Calculated properties

| Crystal | Space group | Functional | Result |
|---|---|---|---|
| tetragonal Sr2ZrRuO6 | I4/m | PBE | volume of the unit cell 265.8 Å³; number of atoms in the cell 20 |
| Pb3Cd2Sn3S8 | Cm | PBEsol | cell volume V 749.5 Å³; number of formula units Z 2 |